DFT results

At the r²SCAN level, cubic AlGaIrRh (F-43m, No. 216) shows a stiffness coefficient c11 of 309 GPa, a stiffness coefficient c12 of 195 GPa and a stiffness coefficient c44 of 113 GPa.